Simulation summary

orthorhombic CdSb₂ [#33] / strained cells' stresses (r²SCAN+rVV10) / input longitudinal modulus for the AMSET calculation 61 GPa
cubic PbPtS [#198], temperature: 600, bands: hse06, carriers: holes, doping: 19 / strained cells' stresses (r²SCAN+rVV10) / input longitudinal modulus for the AMSET calculation 192 GPa